r2SCAN+rVV10 gives monoclinic MnSb₂S₄ (T = 300 K) a 3rd-order/2nd-order force ratio in percent for thermal displacements with classical statistics of 19, a percentage share of four-phonon interactions in the scattering of heat-conducting phonons of 7 and a wave-like tunneling share of κL in percent of 14.
HSE06 gives Tl₂InNpI₆ (space group R3) a calculated Eg of 2.8 eV.
r2SCAN+rVV10 with HSE06 band edges predicts that a film of Pm3̄m KTaO₃(100) on Pm3̄m BaSnO₃(100) has a valence band offset of KTaO₃ with respect to BaSnO₃ of -1.20 eV and a conduction band offset of KTaO₃ with respect to BaSnO₃ of -0.358 eV.
r2SCAN+U+rVV10 gives CuSb₂F₈ (space group C2/m) a n(Cu 3d) per atom summed over filled states of 9.1, a centroid of the occupied Cu 3d PDOS (E_VBM = 0) of -3.47 eV, a n(Sb 5s) per atom summed over filled states of 1.7, a centroid of the occupied Sb 5s PDOS (E_VBM = 0) of -5.22 eV, a n(Sb 5p) per atom summed over filled states of 1.1 and a centroid of the occupied Sb 5p PDOS (E_VBM = 0) of -4.22 eV.
r2SCAN+rVV10 shifted to the HSE06 gap predicts that MgTe₂ (space group Pnnm) has a calculated E_onset − Eg of 0.42 eV, a photon energy at which the direct absorption coefficient reaches 10 μm⁻¹ of 2.28 eV, an optical absorption coefficient for vertical transitions at a wavelength of 589 nm of 3.5 per μm and a photovoltaic efficiency limit of a 0.5 μm film from direct optical transitions of 24.5 %.
r2SCAN gives cubic NiSe₂ an energy above the hull (EAH) of 0.0 meV per atom, a cohesive energy of 3.56 eV/atom and a crystal density of 6.55 g/cc. Measurements on it find a density of 6.795 g/cm³ (cubic, 293 K, X-ray cell volume).
r2SCAN gives β-ZnB₄O₇ a V/N of 8 Å3/atom.
r2SCAN gives W₂GaSi₂ (space group P4/nmm) (treated as non-magnetic) a calculated Eg of 0.0 eV.
HSE06 gives Cu₂NiAsO₆ (space group C2/c) a highest Ni on-site moment magnitude within atom-centered spheres of 0.93 μB and a highest Cu on-site moment magnitude within atom-centered spheres of 0.74 μB.
r2SCAN gives Sr2Pt4AuAs3 (space group P-4m2) a main component Vzz of the EFG tensor at Sr of 0.69 ×10²¹ V/m², an absolute value of the nuclear quadrupole coupling constant of strontium of 5.12 MHz and a highest zero-field quadrupole resonance frequency of the Sr nuclei of 0.850 MHz.
r2SCAN predicts that the 121Sb Mössbauer spectrum of Pd₆Au₅Sb (space group Immm) has a Sb isomer shift δ (vs. InSb) of 1.17 mm/s, a Sb quadrupole coupling constant of 3.97 mm/s, a main component Vzz of the EFG tensor at Sb of -9.05 ×10²¹ V/m² and an asymmetry parameter η of the Sb EFG tensor of 0.58.
r2SCAN+rVV10 predicts that ordered VSe₀.₅S₁.₅ (space group Pm) has a B0 of 42 GPa.
HLE16 gives Pb3MgS4 (space group P4/mmm) (+3% biaxial strain in the (001) plane, other dimensions held) a hole eff. mass (directional harmonic avg.) of 0.270 m_e.
r2SCAN+rVV10 shifted to the HSE06 gap predicts that Er7C2NI12 (space group P-1) (remark: 4f levels left out) has a calculated E_onset − Eg of 1.18 eV, a photon energy at which the direct absorption coefficient reaches 10 μm⁻¹ of 3.13 eV, an optical absorption coefficient for vertical transitions at a wavelength of 589 nm of 0.12 per μm and a photovoltaic efficiency limit of a 0.5 μm film from direct optical transitions of 3.9 %.
r2SCAN predicts that Y₂ZrPt₉ (space group P4/mmm) (remark: metallic, and in good metals electrons carry most of the heat) has a B/G ratio of 2.35, a speed of longitudinal sound waves of 4.35 km/s, a transverse wave speed cT of 2.27 km/s, a Debye velocity of 2.54 km/s, a Debye temperature (ΘD) of 295 K and a minimum lattice thermal conductivity of 0.75 W m-1 K-1.
HSE06 with spin–orbit coupling gives AlSnSe₂ (space group I4/mcm) a Seebeck coefficient S of the undoped material at 300 K of -3 μV K⁻¹, a Seebeck coefficient S of the undoped material at 600 K of -4 μV K⁻¹ and a Seebeck coefficient S of the undoped material at 900 K of -5 μV K⁻¹.